Within r²SCAN+D4, β-Mo2N is found to have a spin moment at the Mo site of 0.00 μB.